DFT results

PET-MAD-S 1.6+D3(BJ) (machine-learned potential) run on HfS2Cl2 in P-1 finished: unit-cell volume = 233.2 Å³, number of atoms in the cell = 10
MACE-MPA-0 (machine-learned potential) run on VSnH in P-6m2 (remark: doubtful: it relaxed to a cell whose proportions differ from the given one's by over 8%) finished: conventional cell volume (3 atoms) = 38.89 Å³